crystal & space group & functional & remark & result \\
\hline
NbV$_2$Si & Ama2 & DFT-r2SCAN & - & net moment m per formula unit 0.9 μ_B \\
InTiS2 & R-3m & r2SCAN+rVV10 & - & total spin moment per formula unit 0.00 μB \\
LaNi$_4$Al$_8$ & I4/mmm & DFT-PBE & - & net moment per formula unit 0.00 μB \\
LaRu$_2$Si$_2$ & P4/nmm & DFT-r2SCAN & - & total magnetic moment 0.00 μB per formula unit \\
Li$_4$SrEuPb$_2$ & R$\bar{3}$m & DFT-r2SCAN & - & net moment per formula unit 0.00 μB \\
Ta$_2$Mn$_2$FeAl & Cmcm & DFT-HSE06 & another spin order may be lower & total spin moment 5.52 μB/formula unit \\
WCu & Pbcm & DFT-r2SCAN & - & total spin moment per formula unit 0.00 μB \\
(H$_3$O)$_2$NaAl$_3$F$_{12}$ & P6$_3$/mmc & r2SCAN+rVV10 & - & net magnetic moment 0.00 μB/formula unit \\
lithium dititanate & P4/nmm & DFT-HSE06 & - & magnetic moment per formula unit 0.00 μB \\
Mg$_2$NiCoSb$_2$ & Ibam & DFT-HSE06 & another spin order may be lower & net moment 1.81 μB/formula unit \\
spinel Cu$_2$GeO$_4$ & - & DFT-HSE06 & - & magnetic moment 0.00 μB/formula unit \\
Na$_3$MgMn$_2$O$_6$ & P1 & r2SCAN+U & - & net magnetic moment 0.00 μB per formula unit \\
Ac$_2$MgIr & Fm$\bar{3}$m & r2SCAN+rVV10 & - & total magnetic moment 0.00 μB per formula unit \\
La2NiSnO6 & P4/mmm & revTPSS & another spin order may be lower & magnetic moment 1.79 μB per formula unit \\
Er$_{20}$Ru$_5$RhPt$_{54}$ & I4 & DFT-r2SCAN & 4f moments left out & total magnetic moment per formula unit 0.00 μB \\
TiNbB$_2$ & Amm2 & DFT-r2SCAN & - & total magnetic moment 0.00 μB per formula unit \\